{"formula": "Bi3AsTe3S3", "sg": "R3m, No. 160", "xc": "r2SCAN+rVV10", "ΔE_hull [meV atom⁻¹]": 39, "E_coh [eV per atom]": 3.01, "mass density [g/cm3]": 6.83, "formation energy with SOC [eV per atom]": -0.186}
{"formula": "C7H5BiMoO2", "sg": "C2/c, No. 15", "xc": "r2SCAN+rVV10", "ΔE_hull [meV atom⁻¹]": 313, "E_coh [eV per atom]": 5.19, "mass density [g/cm3]": 3.53, "formation energy with SOC [eV per atom]": -0.190}
{"formula": "PuCeNa2Br8", "sg": "P2/m, No. 10", "xc": "r2SCAN+U", "ΔE_hull [meV atom⁻¹]": 29, "mass density [g/cm3]": 4.26}
{"formula": "Cr2Ba3O7", "sg": "P-1, No. 2", "xc": "r2SCAN+U", "ΔE_hull [meV atom⁻¹]": 89, "mass density [g/cm3]": 6.30}
{"formula": "LaHBrCl", "sg": "R3m", "xc": "r2SCAN+rVV10", "ΔE_hull [meV atom⁻¹]": 0.0, "E_coh [eV per atom]": 4.34, "mass density [g/cm3]": 4.42}
{"formula": "C30H26Co3O16", "sg": "P-1, No. 2", "xc": "r2SCAN+rVV10", "ΔE_hull [meV atom⁻¹]": 168, "E_coh [eV per atom]": 5.19, "mass density [g/cm3]": 1.81}
{"formula": "Rh2NiF11", "sg": "Iba2, No. 45", "xc": "r2SCAN+U+rVV10", "ΔE_hull [meV atom⁻¹]": 83, "mass density [g/cm3]": 4.16}
{"formula": "EuRbPO4", "sg": "Pnma, No. 62", "xc": "r²SCAN", "ΔE_hull [meV atom⁻¹]": 0.0, "E_coh [eV per atom]": 5.35, "mass density [g/cm3]": 5.37}
{"formula": "CeBaCs2O4", "sg": "P2/m, No. 10", "xc": "r²SCAN", "ΔE_hull [meV atom⁻¹]": 21, "E_coh [eV per atom]": 4.93, "mass density [g/cm3]": 5.86}
{"formula": "2H-TaLiSe2", "xc": "r²SCAN", "ΔE_hull [meV atom⁻¹]": 0.0, "E_coh [eV per atom]": 4.80, "mass density [g/cm3]": 7.97, "formation energy with SOC [eV per atom]": -1.142}
{"formula": "WTl2Br4Cl2", "sg": "C2/m, No. 12", "xc": "r2SCAN+U+rVV10", "ΔE_hull [meV atom⁻¹]": 0.0, "mass density [g/cm3]": 6.26}
{"formula": "Rb3Sc3US8", "sg": "R-3m", "xc": "r2SCAN+rVV10", "ΔE_hull [meV atom⁻¹]": 4, "E_coh [eV per atom]": 5.03, "mass density [g/cm3]": 3.75, "formation energy with SOC [eV per atom]": -1.981}
{"formula": "K3Ho2ScO6", "sg": "C2/m", "xc": "r²SCAN", "remark": "4f levels left out", "ΔE_hull [meV atom⁻¹]": 11, "mass density [g/cm3]": 5.41}
{"formula": "BiPtF7", "sg": "P21/c", "xc": "r²SCAN", "ΔE_hull [meV atom⁻¹]": 0.0, "E_coh [eV per atom]": 3.59, "mass density [g/cm3]": 6.69, "formation energy with SOC [eV per atom]": -1.974}
{"formula": "CdMnPoO6", "sg": "P-31c", "xc": "r²SCAN", "ΔE_hull [meV atom⁻¹]": 82, "E_coh [eV per atom]": 3.88, "mass density [g/cm3]": 6.97, "formation energy with SOC [eV per atom]": -1.191}
{"formula": "LiMo3O16P3", "sg": "P-1, No. 2", "xc": "r2SCAN+U", "ΔE_hull [meV atom⁻¹]": 15, "mass density [g/cm3]": 3.62}
{"formula": "Fr2NaSbBr6", "sg": "Fm-3m", "xc": "r2SCAN+rVV10", "ΔE_hull [meV atom⁻¹]": 10, "mass density [g/cm3]": 4.94, "formation energy with SOC [eV per atom]": -1.474}
{"formula": "C16H12Cl3NO3", "sg": "P-1, No. 2", "xc": "r2SCAN+rVV10", "ΔE_hull [meV atom⁻¹]": 353, "E_coh [eV per atom]": 4.96, "mass density [g/cm3]": 1.54}
{"formula": "Li2CeTmSe4", "sg": "P2/m", "xc": "r²SCAN", "remark": "4f levels left out", "ΔE_hull [meV atom⁻¹]": 10, "mass density [g/cm3]": 5.54, "total magnetization excluding the 4f moments of thulium [μB per formula unit]": 1}
{"formula": "ScPuNp2P4", "sg": "P2/m, No. 10", "xc": "r²SCAN", "ΔE_hull [meV atom⁻¹]": 0.0, "E_coh [eV per atom]": 5.24, "mass density [g/cm3]": 8.15, "formation energy with SOC [eV per atom]": -1.534}
{"formula": "GaBiF6", "sg": "R-3, No. 148", "xc": "r²SCAN", "ΔE_hull [meV atom⁻¹]": 40, "E_coh [eV per atom]": 4.02, "mass density [g/cm3]": 5.61, "formation energy with SOC [eV per atom]": -2.639}
{"formula": "Nd2Be2SiO7", "sg": "P-421m", "xc": "r²SCAN", "remark": "4f levels left out", "ΔE_hull [meV atom⁻¹]": 0.0, "mass density [g/cm3]": 5.45}
{"formula": "Mg2CrN3", "sg": "Cmc21", "xc": "r²SCAN", "ΔE_hull [meV atom⁻¹]": 26, "E_coh [eV per atom]": 4.40, "mass density [g/cm3]": 3.38}
{"formula": "Tl2Hg2PaI6", "sg": "C2/m", "xc": "r2SCAN+rVV10", "ΔE_hull [meV atom⁻¹]": 103, "E_coh [eV per atom]": 2.69, "mass density [g/cm3]": 6.35, "formation energy with SOC [eV per atom]": -0.658}